DFT results

When Zr2WSi2 [P4/mbm] is calculated with PET-OMat-S (machine-learned potential), the volume of the unit cell (10 atoms) is 171.1 Å³.
When ZrSeS [P3m1] is calculated with revTPSS, the unit-cell volume is 76.08 Å³ and the number of formula units Z is 1.
When NaMgAsI$_{6}$ [P312] is calculated with PBEsol, the unit cell volume is 323.4 Å³ and the number of atoms in the cell is 9.
We ran r2SCAN on the La-Ir-Ga compound La$_{2}$Ir$_{5}$Ga$_{2}$ [R-3m] and found that its cell volume (hexagonal axes, 54 atoms) is 978.5 Å³.
When the Ti-Ni-Al compound TiNi$_{2}$Al$_{5}$ [Cm] is calculated with HSE06, the volume of the conventional unit cell is 224.1 Å³ and the number of atoms in the cell is 16.
When LiAl$_{5}$Sb$_{4}$Te$_{2}$ [C2] is calculated with r²SCAN+rVV10, the unit cell volume is 1404 Å³ and the number of atoms in the cell is 48.
We ran r2SCAN on the Ir-Ni compound Ir$_{5}$Ni [P4/mmm] and found that its cell volume V (Z = 1) is 82.10 Å³.
We ran r2SCAN on the barium terbium niobium oxide Ba$_{2}$TbNbO$_{6}$ [I4/m] and found that its volume of the conventional unit cell (Z = 2) is 304.2 Å³ and its volume per atom is 15.21 Å³.